Crystal, Symmetry, Theory, Remark, Result
trigonal Ca4Zn2As2Te3, "P-3m1, no. 164", HSE06, -, magnetic moment 0.00 μB/formula unit
monoclinic Co4NiCu, "Cm, no. 8", PBEsol, another spin order may be lower, net magnetic moment per f.u. 7.2 μ_B
hexagonal Ba3ZrNb2O9, "P63/mmc, no. 194", HSE06, -, net magnetic moment 0.00 μB per formula unit
hexagonal VMo4N6, "P6322, no. 182", r2SCAN, -, total magnetic moment 0.00 μB per formula unit
tetragonal YMnRh2, "P4/mmm, no. 123", SCAN, another spin order may be lower, total magnetic moment per formula unit 4.77 μB
hexagonal BaPbSn4, "P6/mmm, no. 191", r2SCAN, -, net magnetic moment 0.00 μB per formula unit
tetragonal Ce2AuN2Br, "P4/nmm, no. 129", r2SCAN, -, net magnetic moment 0.00 μB/formula unit
tetragonal Ba4Hf3O10, "I4/mmm, no. 139", HSE06, -, total magnetic moment 0.00 μB per formula unit
tetragonal CaPtGe, "I41md, no. 109", PBEsol, -, magnetic moment 0.00 μB per formula unit
triclinic CuPt3CrS5, "P-1, no. 2", r²SCAN+rVV10, -, net magnetic moment per f.u. 0.00 μ_B
cubic Cu6SiO8, "F-43m, no. 216", HSE06, another spin order may be lower, magnetic moment 6.0 μB/formula unit
tetragonal LuCu2O4, "I41/a, no. 88", r2SCAN, other calculations of this phase find no net moment, magnetic moment 1.00 μB per formula unit